When tetragonal GaCrNbO6 (100) (P42nm, no. 102) (terminated by 3 O over GaCrNb, from the bulk band edges) is calculated with DFT (r2SCAN), the VBM depth below vacuum is 6.93 eV.

When the (110) surface of Ag2GaAlSe4 (I-4) (ending in Se over AgAl, from the bulk band edges) is calculated with hybrid DFT (HSE06), the VBM depth below vacuum is 6.21 eV.

When the (101) facet of orthorhombic PbCrO(BO3) (Pnma, no. 62) (terminated by O over B, Pb, 2 O, Pb and O, from the bulk band edges) is calculated with r²SCAN+U, the VBM depth below vacuum is 5.85 eV.

When the (10-1) surface of CaBiO2F (P21/m) (ending in O over CaBi, from the bulk band edges) is calculated with DFT (r2SCAN), the VBM depth below vacuum is 5.13 eV.

We ran hybrid DFT (HSE06) on orthorhombic RbSrCl3 (001) (Pnma, no. 62) (15.2 Å thin film) and found that its VBM depth below vacuum is 7.69 eV.

When the (001) surface of Ag2CdZn3Ga2S8 (P1) (ending in S over CdZn, from the bulk band edges) is calculated with hybrid DFT (HSE06), the VBM depth below vacuum is 6.64 eV.

We ran DFT (r2SCAN) on the (20-1) surface of Ag3P11 (Cm) (ending in Ag over P, from the bulk band edges) and found that its VBM depth below vacuum is 5.00 eV.

When orthorhombic GaSbO4 (131) (Cmmm, no. 65) (terminated by O over O and GaSb, from the bulk band edges) is calculated with hybrid DFT (HSE06), the VBM depth below vacuum is 8.13 eV.